Computed values

We ran PBE on Zn2HgCd2Se5 in Cm and found that its cell volume is 546.7 Å³, its number of formula units Z is 2 and its volume per atom is 27.34 Å³.
We ran PET-OMat-S (machine-learned potential) on Hf4Ge4SeS3 in I4mm and found that its unit cell volume (24 atoms) is 430.0 Å³.
When Ru2HfGe in Fm-3m is calculated with HSE06, the cell volume (16 atoms) is 238.3 Å³.
When Ti3HfSi4 in Pmmm is calculated with r2SCAN+D3(BJ), the conventional cell volume is 118.9 Å³ and the number of formula units Z is 1.
When CuBa2LiN2 in P4_2/mnm is calculated with r2SCAN+rVV10, the volume of the conventional unit cell (Z = 2) is 236.6 Å³.
We ran PBE on HfZr2N3 in P2/m and found that its conventional cell volume is 143.9 Å³ and its number of formula units Z is 2.
We ran r2SCAN+U on Fe15CdMgGe7O32 in R3m and found that its unit cell volume (hexagonal axes, 168 atoms) is 1821 Å³ and its volume per atom is 10.84 Å³.
We ran SevenNet-l3i5 (machine-learned potential) on MoTiN in Imma and found that its volume of the conventional unit cell (Z = 4) is 145.8 Å³.
When GaPt2Ag in I4/mmm is calculated with mBEEF, the unit-cell volume (Z = 2) is 119.5 Å³ and the volume per atom is 14.93 Å³.
When Y2Si2S7 in C2/m is calculated with MACE-MPA-0 (machine-learned potential), the unit cell volume (22 atoms) is 546.5 Å³ and the volume per atom is 24.84 Å³.
When NiErAs in F-43m is calculated with r²SCAN, the unit-cell volume is 216.8 Å³ and the number of atoms in the cell is 12.
We ran PBEsol on ordered K0.4Na0.6Cl in I4/mmm and found that its unit cell volume is 514.4 Å³ and its number of atoms in the cell is 20.
When MnFeB in C2/m is calculated with r²SCAN, the unit cell volume (Z = 4) is 113.2 Å³.
When Bi4Pt4Ti2Hf in I-42m is calculated with PBEsol, the volume of the conventional unit cell (22 atoms) is 507.1 Å³.
We ran r²SCAN on Co3VTi4 in Pmmm and found that its cell volume is 111.0 Å³ and its number of formula units Z is 1.
We ran r²SCAN on LaLi2KAs2 in P-3m1 and found that its cell volume V (Z = 1) is 148.6 Å³ and its volume per atom is 24.76 Å³.
We ran r²SCAN on Al2Ga2SbPAs2 in Aem2 and found that its conventional cell volume is 756.1 Å³ and its number of formula units Z is 4.
We ran r²SCAN on SrSi2 (strontium disilicide) in P-3m1 and found that its volume of the unit cell is 70.35 Å³ and its number of atoms in the cell is 3.
When MnTl3Br5 in Cmcm is calculated with r2SCAN+rVV10, the volume of the unit cell (36 atoms) is 1089 Å³.
We ran SevenNet-l3i5 (machine-learned potential) on InPtMg in I4mm and found that its volume of the unit cell (6 atoms) is 110.1 Å³.
When Al2BeSiN4 in I-42m is calculated with PET-OMAD-S (machine-learned potential), the unit cell volume (Z = 2) is 151.0 Å³.
When Al5In2Sb4As3 in R3m is calculated with PBEsol, the unit cell volume (hexagonal axes) is 1172 Å³ and the number of formula units Z is 3.
We ran LDA on BiSb3Te6 in Pm and found that its conventional cell volume (10 atoms) is 324.0 Å³.
When AlSb (aluminium antimonide) in I-4m2 is calculated with PBE+D3(BJ)-ATM, the unit cell volume is 116.6 Å³ and the number of atoms in the cell is 4.
We ran PBEsol on ordered Zn0.2Cd0.8S in I-4 and found that its unit-cell volume (20 atoms) is 471.3 Å³ and its volume per atom is 23.56 Å³.
We ran r2SCAN+U on MoAg2O5 in C2/c and found that its unit cell volume (32 atoms) is 446.4 Å³ and its volume per atom is 13.95 Å³.
We ran r²SCAN on Ni5GaSb in P4/mmm and found that its conventional cell volume (Z = 1) is 90.51 Å³ and its volume per atom is 12.93 Å³.
When Ta2HfC2 in Immm is calculated with r2SCAN+D3(BJ), the unit cell volume is 135.4 Å³ and the number of formula units Z is 2.
We ran PBE on ordered Ca0.5Sr0.5TiO3 in Pmm2 and found that its unit cell volume is 122.7 Å³ and its number of atoms in the cell is 10.
When In3As2Te in P-3m1 is calculated with r2SCAN+rVV10, the unit cell volume (Z = 1) is 148.0 Å³.
We ran PET-OMat-S (machine-learned potential) on Pb2SrBr5Cl in Cm and found that its conventional cell volume (18 atoms) is 659.2 Å³.
When W2VHfO10 in Cm is calculated with MACE-MPA-0 (machine-learned potential), the volume of the unit cell (Z = 2) is 395.2 Å³.